First-principles data

formula, symmetry, method, result
KSScTe, Pmm2, DFT-PBEsol, unit cell volume (Z = 1) 143.7 Å³
In2LuN6Sc3, P3m1, PET-OMat-S (machine-learned potential), unit cell volume (Z = 1) 148.1 Å³
K4SrCr3O12, P-3, hybrid DFT (HSE06), unit cell volume (Z = 2) 722.4 Å³
N2S4, P42nm, DFT (r2SCAN), unit cell volume 506.4 Å³; number of atoms in the cell 24
ordered Sr0.75Ca0.25F2, Pm-3m, PET-OMAD-S (machine-learned potential), unit cell volume 182.8 Å³; number of atoms in the cell 12
Mn3Os, Immm, DFT (r2SCAN), unit cell volume 110.2 Å³; number of atoms in the cell 8; volume per atom 13.77 Å³
LaO6Pd2V, P-1, DFT (r2SCAN), unit cell volume (80 atoms) 1144 Å³; volume per atom 14.30 Å³
Bi2LiNbO6, R3, DFT (LDA), unit cell volume (hexagonal axes) 379.1 Å³; number of atoms in the cell 30
ordered PtGe0.5Si0.5, P4/nmm, PET-OMat-S (machine-learned potential), unit cell volume 125.9 Å³; number of atoms in the cell 8
SiTaV, Pnma, DFT-PBE, unit cell volume 176.4 Å³; number of atoms in the cell 12
fct CoPt, -, MEAM (force field), unit cell volume 27.01 Å³; number of atoms in the cell 2
NiAsO3, P-31m, r2SCAN+U, unit cell volume (10 atoms) 125.6 Å³
CuN2Ti4, Cmcm, DFT (r2SCAN), unit cell volume 336.0 Å³; number of atoms in the cell 28
C9H19Cl2N3O5Pt, P-1, r2SCAN+rVV10, unit cell volume 733.2 Å³; number of formula units Z 2
AlCsF6Zn, P312, DFT (r2SCAN), unit cell volume 151.8 Å³; number of formula units Z 1
ordered Al0.5In0.5P0.25As0.75, C2/m, hybrid DFT (HSE06), unit cell volume (16 atoms) 318.0 Å³
C3Si2Zr, Cm, hybrid DFT (HSE06), unit cell volume (12 atoms) 144.6 Å³; volume per atom 12.05 Å³
Y2Co5Ni12, R-3m, DFT (r2SCAN), unit cell volume (hexagonal axes) 706.2 Å³; number of formula units Z 3
Be7MgS5Se3, P3m1, r2SCAN0+SOC, unit cell volume 260.2 Å³; number of formula units Z 1
CuSiTe2, C2/m, r2SCAN+rVV10, unit cell volume (Z = 4) 422.7 Å³
CrN, I4/mmm, AM05, unit cell volume (Z = 2) 33.65 Å³
Pd4SiGe3, Pm, optB88-vdW, unit cell volume 133.7 Å³; number of formula units Z 1; volume per atom 16.71 Å³
Ga7Al8SiSb16, P1, HSEsol, unit cell volume 911.7 Å³; number of formula units Z 1
NbO5Ta, Immm, MACE-MPA-0 (machine-learned potential), unit cell volume (28 atoms) 401.6 Å³